{"formula": "Sr2Pd8Al9", "sg": "R-3m", "xc": "PBE", "cell volume (hexagonal axes) [Å³]": 991.2, "number of atoms in the cell": 57}
{"formula": "zircon-type scandium vanadate", "xc": "AM05", "volume of the unit cell [Å³]": 282.1, "number of formula units Z": 4}
{"formula": "Pb3Bi2Te6", "sg": "P3112", "xc": "r2SCAN+rVV10", "unit cell volume [Å³]": 1166, "number of atoms in the cell": 33}
{"formula": "BaMnPbSb", "sg": "Imm2", "xc": "PBE", "unit cell volume (Z = 4) [Å³]": 509.1}
{"formula": "Ag3AlP2", "sg": "P63/mmc", "xc": "r2SCAN+rVV10", "conventional cell volume [Å³]": 216.0, "number of formula units Z": 2}
{"formula": "Zr2RuSi2", "sg": "P4/mbm", "xc": "rSCAN", "volume of the conventional unit cell (10 atoms) [Å³]": 166.2, "volume per atom [Å³]": 16.62}
{"formula": "SrMg30NiO32", "sg": "P4/mmm", "xc": "r2SCAN+U", "volume of the unit cell [Å³]": 612.5, "number of formula units Z": 1}
{"formula": "FePt2Co", "sg": "Pmmm", "xc": "PBEsol", "volume of the conventional unit cell (Z = 1) [Å³]": 52.75}
{"formula": "MnRu5Si4", "sg": "P4/mmm", "xc": "MS-B86bl", "remark": "not the ground state", "unit-cell volume [Å³]": 125.9, "number of atoms in the cell": 10}
{"formula": "SrIn3", "sg": "Pmmn", "xc": "r2SCAN", "volume of the conventional unit cell (Z = 2) [Å³]": 234.1, "volume per atom [Å³]": 29.26}
{"formula": "Zn2Mo3O8", "sg": "P63mc", "xc": "r2SCAN+U", "unit-cell volume (Z = 2) [Å³]": 286.0, "volume per atom [Å³]": 11.00}
{"formula": "TaMoO5", "sg": "C2/c", "xc": "r2SCAN+U", "unit cell volume (28 atoms) [Å³]": 339.4, "volume per atom [Å³]": 12.12}
{"formula": "HfPo", "sg": "P63/mmc", "xc": "r2SCAN", "unit-cell volume [Å³]": 101.5, "number of formula units Z": 2}
{"formula": "Co5RhPt2", "sg": "P3m1", "xc": "PBEsol", "volume of the unit cell [Å³]": 98.32, "number of formula units Z": 1, "volume per atom [Å³]": 12.29}
{"formula": "Pd3BrCl5", "sg": "P-1", "xc": "r2SCAN+rVV10", "unit cell volume (18 atoms) [Å³]": 420.5}
{"formula": "CsRb2BiF6", "sg": "R3", "xc": "r2SCAN", "unit cell volume (hexagonal axes, 30 atoms) [Å³]": 700.0, "volume per atom [Å³]": 23.33}
{"formula": "rock-salt CsH", "sg": "Fm-3m", "xc": "PBE+D3", "cell volume V (8 atoms) [Å³]": 252.1}
{"formula": "Cu4Mg4NiO9", "sg": "C2/m", "xc": "HSE06", "cell volume (Z = 2) [Å³]": 346.3}
{"formula": "GaAlP2", "sg": "P3m1", "xc": "SCAN", "conventional cell volume [Å³]": 81.30, "number of formula units Z": 1}
{"formula": "Pt5Cu", "sg": "P4/mmm", "xc": "SevenNet-l3i5 (machine-learned potential)", "unit cell volume (6 atoms) [Å³]": 89.89, "volume per atom [Å³]": 14.98}
{"formula": "potassium pyrovanadate", "sg": "C2/m", "xc": "r2SCAN", "unit cell volume (26 atoms) [Å³]": 489.1}
{"formula": "Ca2Ni3Ga5", "sg": "Ibam", "xc": "r2SCAN", "conventional cell volume (Z = 4) [Å³]": 666.8}
{"formula": "SnGeS2", "sg": "Pmn21", "xc": "r2SCAN+rVV10", "volume of the unit cell [Å³]": 181.0, "number of formula units Z": 2, "volume per atom [Å³]": 22.62}
{"formula": "B2 cobalt aluminide", "sg": "Pm-3m", "xc": "PET-OMat (a learned potential that was trained on PBE), at its own relaxed structure and not DFT's", "volume of the conventional unit cell (2 atoms) [Å³]": 23.16, "volume per atom [Å³]": 11.58}